crystal  space group  case  method  remark  result
La0.2Bi1.8Sn2O7  Fd-3m  randomly mixed alloy  r2SCAN  The cell didn't keep the structure that is given, since the atoms of one kind of site moved 0.35 Å together, so its values are those of a distorted form  enthalpy of formation -1.75 eV atom⁻¹
cubic TiVCrMn  F-43m  (110) slab, 4.1 Å thick film  r²SCAN-L  -  DOS near EF (about ±0.2 eV) 1.531 states/eV per atom
monoclinic CaCuCrSe3  P21/m  -  r2SCAN  -  mean Ca Bader volume 13.9 Å3; mean Cu Bader volume 12.8 Å3; mean Cr Bader volume 10.9 Å3; mean Se Bader volume 28.5 Å3
tetragonal K2MgCl2I2  I4/mmm  pressure: 1.5 GPa  DD-r²SCANH  -  theoretical bandgap 6.39 eV
orthorhombic HfNb  Imma  -  r2SCAN  -  density of states at the Fermi level 1.36 per eV per atom
tetragonal Na4Pb  I4/m  -  r2SCAN  -  sodium electric field gradient (Vzz) 0.97 ×10²¹ V/m²; quadrupole asymmetry parameter for sodium 0.57; magnitude of CQ(Na) 2.45 MHz; position of the highest-frequency peak in the sodium NQR spectrum 1.29 MHz; lead electric field gradient (Vzz) -6.48 ×10²¹ V/m²; quadrupole asymmetry parameter for lead 0.00
monoclinic V5Ru6Ge  P2/m  99Ru Mössbauer spectroscopy  r2SCAN  -  mean isomer shift δ with respect to metallic ruthenium -0.07 mm/s
monoclinic Na2Cu4S3  C2/m  -  r²SCAN + SOC  The undoped crystal's own electrons and holes change the coefficient by 10 μV/K or more up to 10¹⁹ per cm³ at 300 K, up to 10²⁰ at 600 K and up to 10²⁰ at 900 K, and the second set's often at heavier doping and lower temperature too. Those values hang on the gap, and on giving electrons and holes the same relaxation time. r2SCAN usually makes a gap too narrow. HSE06 gives these bands a gap of 0.78 eV  intrinsic conductivity per unit relaxation time (σ/τ) at room temperature 0.14 ×10¹⁸ per Ω m s; intrinsic conductivity per unit relaxation time (σ/τ) at T = 600 K 1.2 ×10¹⁸ per Ω m s; intrinsic conductivity per unit relaxation time (σ/τ) at T = 900 K 3.2 ×10¹⁸ per Ω m s
film of trigonal Te(10-10) on orthorhombic RuAs2(101)  -  -  r²SCAN+rVV10  -  work of separation W_sep 1.65 J/m2; shortest nearest-neighbour distance across the interface 2.63 Å; interface dipole potential -0.25 eV
monoclinic W5O11(PO4)2  P21  -  r²SCAN+U  -  current spin polarization -2 %
tetragonal LaAg2Sn2  P4/nmm  -  r2SCAN  -  minimum Ag–Sn interatomic distance 2.65 Å; minimum La–Sn interatomic distance 3.48 Å
cubic MoZn2  Fd-3m  -  r2SCAN  -  mean Mo Bader volume 16.7 Å3; mean Zn Bader volume 12.2 Å3
rhombohedral Ca2NiCu  R3m  -  r²SCAN+rVV10  -  theoretical Eg (1L) 0.00 eV
monoclinic C11H13N5NiOS4  P21  -  r²SCAN+rVV10 shifted to the HSE06 gap  -  theoretical blueshift of the absorption onset from the bandgap 0.02 eV; photon energy at which the direct absorption coefficient reaches 10 μm⁻¹ 2.20 eV; absorption coefficient at 589 nm from direct transitions 0.00 per μm; limiting efficiency of a 0.5-micrometre-thick solar cell based on the direct absorption spectrum 18.1 %
orthorhombic SrSb2Se4  Cmcm  -  r²SCAN+rVV10  -  mean atoms-in-molecules (AIM) charge on Sr 1.52 e; mean atoms-in-molecules (AIM) charge on Sb 1.07 e; mean atoms-in-molecules (AIM) charge on Se -0.92 e
cubic Al2Ti2O7  Fd-3m  -  rigid-ion Morse (force field)  -  speed of sound (longitudinal, polycrystalline) 9.097 km/s; vt (polycrystal) 4.724 km/s; ΘD (elastic) 730.4 K
orthorhombic HfTi2Ir2In3  Amm2  -  r2SCAN  -  plasma frequency 2.04 eV; RMS Fermi velocity 3.54 ×10⁵ m/s; ρ0 × λ 44.2 ×10⁻¹⁶ Ω m²; min. plasma freq. 1.56 eV; ħω_p (max) 2.76 eV; product of resistivity and electron mean free path along the most favourable axis 27.1 ×10⁻¹⁶ Ω m²
Rb3WF7  P4/mbm  -  r²SCAN+U shifted to the HSE06 gap  -  RI at 589 nm (polarization ⊥ c) 1.53; refractive index along the c axis at 589 nm 1.54
a-O66.67Te33.33  -  -  r²SCAN+rVV10  a learned potential made the glass  volumetric mass density 5.61 g/cm^3
hexagonal YRh3Si2  P6/mmm  -  r2SCAN  -  bare Drude plasma energy 5.03 eV; lowest bare plasma energy over all polarisations 2.86 eV; lowest-energy plasmon 19.00 eV; solar absorptance αs (opaque) 38 %; daylight transmission at 10 nm thickness 27 %; hyperbolic bandwidth 0.00 eV
Ta3W  Immm  -  PET-MAD-S 1.6 (machine-learned potential)  -  V/N 17.5 A^3/atom
cubic ScCu4In  F-43m  (110) slab, terminated by half a layer of Cu, with ScCu2In beneath  r2SCAN  -  surface formation energy 1.68 J/m2
monoclinic La4Ga2Sn5  P2/m  -  r2SCAN  -  second-order elastic constant C44 47.2 GPa; second-order elastic constant C55 37.0 GPa; second-order elastic constant C66 50.0 GPa; second-order elastic constant C15 -5.5 GPa; second-order elastic constant C25 1.2 GPa; second-order elastic constant C35 0.9 GPa
a-Fe56B27Ge11C6  -  -  r2SCAN  a learned potential made the glass  volumetric mass density 7.01 g/cm^3